First-principles data

| formula | space group | case | functional | γel [mJ/(mol K²)] | experimental value |
|---|---|---|---|---|---|
| Ti2FeSi2 | Immm, #71 | under +4.5% shear between [001] and [010] | PBEsol+DMFT | 10.705 | - |
| Al3RhSc3Si2 | P-62m, #189 | - | PBEsol+DMFT | 6.588 | - |
| ReTiSeTe3 | P3m1, #156 | - | PBEsol+DMFT | 8.490 | - |
| Ir2RhAl4 | P2/m | - | PBEsol+DMFT | 7.322 | - |
| Ni2VTiSi4 | P4/mmm, #123 | - | PBEsol+DMFT | 23.208 | - |
| Ni5Ge | P2/m, #10 | - | PBEsol+DMFT | 31.344 | - |
| ZnMn2Y | R3m, #160 | - | PBEsol+DMFT | 13.048 | - |
| Pd3Ni3V2 | Fmmm, #69 | - | PBEsol+DMFT | 119.68 | - |
| HfRhCoGa | F-43m | +2.4% shear strain between [110] and [001] | PBEsol+DMFT | 20.908 | - |
| MoVC2 | P-3m1 | (10-10) surface, 5.0 Å film | PBEsol+DMFT | 4.096 | - |
| V2TaN3 | P31m, #157 | - | PBEsol+DMFT | 7.596 | - |
| SnCo | - | (10-10) film, ~10 Å thick, outermost Sn replaced by Pb | PBEsol+DMFT | 7.274 | - |
| Pd3Se2 | R32, #155 | at a pressure of 7.5 GPa | PBEsol+DMFT | 4.750 | - |
| Pd2Ti | I4/mmm, #139 | uniaxial [100] strain of +1% | PBEsol+DMFT | 5.226 | - |
| Cr5B3 | I4/mcm, #140 | -1.5% equibiaxial strain in (001) | PBEsol+DMFT | 17.648 | - |
| PbInCo2Ir2Hf2 | P-4m2, #115 | lattice fixed to that of Hf2Ir2Co2InGa | PBEsol+DMFT | 24.632 | - |
| Ni5Sb | Cmmm, #65 | - | PBEsol+DMFT | 24.402 | - |
| RhCaP | P63/mmc, #194 | lattice fixed to that of CaAuP | PBEsol+DMFT | 5.565 | - |
| SnNi | P63/mmc, #194 | - | PBEsol+DMFT | 3.098 | - |
| Co6Fe2Sc3Zr5 | C2, #5 | - | PBEsol+DMFT | 72.88 | - |
| Ag3RuY4 | P4/mmm, #123 | - | PBEsol+DMFT | 13.400 | - |
| Sn3V2Se10 | C2/m, #12 | - | PBEsol+DMFT | 65.04 | - |
| AlTi2N MAX phase | - | - | PBEsol+DMFT | 5.220 | Sommerfeld coefficient = 5.92 mJ/(mol K²) (MAX phase, low-temperature heat capacity) |
| Sn4CuCo(1 0 1) surface | P4/mmm, #123 | t_film = 3.6 Å | PBEsol+DMFT | 28.098 | - |
| Fe | P6/mmm, #191 | - | PBEsol+DMFT | 7.443 | Fe (Im-3m): Sommerfeld coefficient = 5.02 mJ/(mol K²) (low-temperature linear term, rough value) |
| Ti2NbZr3Ge4 | Amm2, #38 | (100) plane strained biaxially by +1.6%, remaining dimensions unchanged | PBEsol+DMFT | 23.07 | - |
| Ni2CoRu5 | I4/mmm, #139 | at a pressure of 4 GPa | PBEsol+DMFT | 58.344 | - |
| In3Ni2 | P-3m1, #164 | uniaxial [11-20] strain of +1.6% | PBEsol+DMFT | 5.225 | - |
| FeWSc | Imma, #74 | - | PBEsol+DMFT | 11.502 | - |
| CoTa4Ti5 | P4/mmm, #123 | - | PBEsol+DMFT | 42.58 | - |
| ordered Zr0.5Ti0.5Ir3 | Fm-3m, #225 | uniaxial [001] strain of -0.8% | PBEsol+DMFT | 6.204 | - |
| CoFeSi | P63/mmc, #194 | lattice fixed to that of FeCoGa | PBEsol+DMFT | 106.20 | - |